First-principles data

SCAN+rVV10 run on hexagonal Mo₃As₂P (P-62c) finished: calculated band gap = 0.00 eV